First-principles data

* Cr1 Cu1 S3 Sr1 [Cmcm]: DFT (r2SCAN) elastic constant C11 157 GPa, elastic constant C12 48.5 GPa, elastic constant C13 32.7 GPa, elastic constant C22 112 GPa, elastic constant C23 36.2 GPa, elastic constant C33 145 GPa
* B2 Co5 Ga1 Ti2 [P4/mbm]: DFT (r2SCAN) elastic constant C11 381 GPa, elastic constant C12 126 GPa, elastic constant C13 175 GPa, elastic constant C33 337 GPa, elastic constant C44 160 GPa, elastic constant C66 130 GPa
* C6 Ta1 Ti5 [C2/m]: DFT (r2SCAN) elastic constant C44 212 GPa, elastic constant C55 211 GPa, elastic constant C66 208 GPa, elastic constant C15 -3.8 GPa, elastic constant C25 4.8 GPa, elastic constant C35 -0.1 GPa
* Al2 Bi1 S4 [P4/nnc]: DFT (r2SCAN) elastic constant C11 55.5 GPa, elastic constant C12 -2.5 GPa, elastic constant C13 8.4 GPa, elastic constant C33 103 GPa, elastic constant C44 18.2 GPa, elastic constant C66 11.9 GPa
* Bi1 In2 Te3 [Immm]: r2SCAN+rVV10 elastic constant C11 61.3 GPa, elastic constant C12 25.5 GPa, elastic constant C13 36.8 GPa, elastic constant C22 102 GPa, elastic constant C23 25.4 GPa, elastic constant C33 60.6 GPa
* Ba1 O8 P2 V1 [P-1]: r2SCAN+U elastic constant C24 -6.6 GPa, elastic constant C25 -17.9 GPa, elastic constant C26 14.8 GPa, elastic constant C34 -17.3 GPa, elastic constant C35 -7.2 GPa, elastic constant C36 5.7 GPa
* O9 Rb2 Si3 Ti1 [P63/m]: DFT (r2SCAN) elastic constant C11 146 GPa, elastic constant C12 22.8 GPa, elastic constant C13 49.5 GPa, elastic constant C33 198 GPa, elastic constant C44 48.4 GPa
* Ac1 Cl1 S1 [P21/c]: r2SCAN+rVV10 elastic constant C11 59.2 GPa, elastic constant C12 17.9 GPa, elastic constant C13 27.8 GPa, elastic constant C22 51.5 GPa, elastic constant C23 19.5 GPa, elastic constant C33 79.5 GPa
* Rh1 Zr3 [Cmcm]: DFT (r2SCAN) elastic constant C11 156 GPa, elastic constant C12 88.3 GPa, elastic constant C13 90.7 GPa, elastic constant C22 129 GPa, elastic constant C23 103 GPa, elastic constant C33 150 GPa
* Be1 O4 Y2 [Pnma]: DFT (r2SCAN) elastic constant C11 269 GPa, elastic constant C12 98.1 GPa, elastic constant C13 72.1 GPa, elastic constant C22 239 GPa, elastic constant C23 70.0 GPa, elastic constant C33 137 GPa
* Mn3 Pd1 S6 [R-3]: DFT (r2SCAN) elastic constant C11 111 GPa, elastic constant C12 31.5 GPa, elastic constant C13 36.7 GPa, elastic constant C33 89.8 GPa, elastic constant C44 16.4 GPa, elastic constant C14 -1.8 GPa
* Be2 Zr1 [P6/mmm]: DFT (r2SCAN) elastic constant C11 246 GPa, elastic constant C12 37.7 GPa, elastic constant C13 82.5 GPa, elastic constant C33 209 GPa, elastic constant C44 124 GPa
* Bi1 S1 Sb1 Te2 [R3m]: r2SCAN+rVV10 elastic constant C11 82.4 GPa, elastic constant C12 21.0 GPa, elastic constant C13 17.2 GPa, elastic constant C33 32.3 GPa, elastic constant C44 15.1 GPa, elastic constant C14 -7.8 GPa
* Al1 Gd2 Ge6 [C2/m]: DFT (r2SCAN) elastic constant C44 54.8 GPa, elastic constant C55 51.8 GPa, elastic constant C66 46.5 GPa, elastic constant C15 2.8 GPa, elastic constant C25 -1.7 GPa, elastic constant C35 0.8 GPa
* Mo1 O4 Zn1 [P-1]: DFT (r2SCAN) elastic constant C24 3.1 GPa, elastic constant C25 -1.7 GPa, elastic constant C26 3.3 GPa, elastic constant C34 8.0 GPa, elastic constant C35 -0.9 GPa, elastic constant C36 2.1 GPa
* Ag2 Al5 [C2/m]: DFT (r2SCAN) elastic constant C46 0.8 GPa
* Pd1 S3 Se2 Y6 [C2/m]: DFT (r2SCAN) elastic constant C46 -9.6 GPa
* C2H5KN3O3PS2 [P-1]: r2SCAN+rVV10 elastic constant C11 31.7 GPa, elastic constant C12 14.5 GPa, elastic constant C13 12.3 GPa, elastic constant C22 23.9 GPa, elastic constant C23 7.9 GPa, elastic constant C33 30.2 GPa
* S1 Se2 [P1]: r2SCAN+rVV10 elastic constant C44 3.8 GPa, elastic constant C55 7.3 GPa, elastic constant C66 2.4 GPa, elastic constant C14 -0.9 GPa, elastic constant C15 -0.2 GPa, elastic constant C16 -0.9 GPa
* Cu1 Pd1 Pt2 [P4/mmm]: DFT (r2SCAN) elastic constant C11 351 GPa, elastic constant C12 135 GPa, elastic constant C13 190 GPa, elastic constant C33 259 GPa, elastic constant C44 76.3 GPa, elastic constant C66 28.3 GPa
* H1 K1 O6 P1 V1 [Pbca]: DFT (r2SCAN) elastic constant C11 95.9 GPa, elastic constant C12 19.0 GPa, elastic constant C13 28.0 GPa, elastic constant C22 46.0 GPa, elastic constant C23 8.6 GPa, elastic constant C33 53.4 GPa
* V32N3 [P2/m]: DFT (r2SCAN) elastic constant C11 287 GPa, elastic constant C12 154 GPa, elastic constant C13 180 GPa, elastic constant C22 329 GPa, elastic constant C23 147 GPa, elastic constant C33 295 GPa
* Au1 O6 Pd1 Te1 [C2/c]: DFT (r2SCAN) elastic constant C11 263 GPa, elastic constant C12 131 GPa, elastic constant C13 85.4 GPa, elastic constant C22 226 GPa, elastic constant C23 68.9 GPa, elastic constant C33 128 GPa
* Nb1 Pd2 Te3 [P21/m]: r2SCAN+rVV10 elastic constant C44 37.8 GPa, elastic constant C55 20.8 GPa, elastic constant C66 19.9 GPa, elastic constant C15 5.7 GPa, elastic constant C25 9.4 GPa, elastic constant C35 24.1 GPa
* C4H8CuO6 [P-1]: r2SCAN+rVV10 elastic constant C44 9.0 GPa, elastic constant C55 6.2 GPa, elastic constant C66 10.3 GPa, elastic constant C14 -0.5 GPa, elastic constant C15 0.3 GPa, elastic constant C16 1.2 GPa
* Au4 Ba1 Ca2 Sr1 [R-3m]: DFT (r2SCAN) elastic constant C11 69.9 GPa, elastic constant C12 39.8 GPa, elastic constant C13 27.1 GPa, elastic constant C33 27.4 GPa, elastic constant C44 19.9 GPa, elastic constant C14 -1.5 GPa
* CaLaMgTaO6 [Pc]: DFT (r2SCAN) elastic constant C11 276 GPa, elastic constant C12 101 GPa, elastic constant C13 107 GPa, elastic constant C22 244 GPa, elastic constant C23 98.3 GPa, elastic constant C33 253 GPa
* C10H12BrNO3 [P21]: r2SCAN+rVV10 elastic constant C44 4.9 GPa, elastic constant C55 12.7 GPa, elastic constant C66 4.2 GPa, elastic constant C15 7.5 GPa, elastic constant C25 -1.0 GPa, elastic constant C35 8.0 GPa
* Si1 Zr3 [P42/n]: DFT (r2SCAN) elastic constant C16 -1.3 GPa
* C20H20N6O8Zn [P-1]: r2SCAN+rVV10 elastic constant C11 40.6 GPa, elastic constant C12 13.8 GPa, elastic constant C13 37.8 GPa, elastic constant C22 24.4 GPa, elastic constant C23 23.1 GPa, elastic constant C33 147 GPa
* Be1 Ge1 Sb2 [I-42d]: r2SCAN+rVV10 elastic constant C11 101 GPa, elastic constant C12 41.0 GPa, elastic constant C13 38.6 GPa, elastic constant C33 102 GPa, elastic constant C44 50.5 GPa, elastic constant C66 52.2 GPa
* B1 Pd1 Pt1 [Pmn21]: DFT (r2SCAN) elastic constant C44 107 GPa, elastic constant C55 49.8 GPa, elastic constant C66 44.2 GPa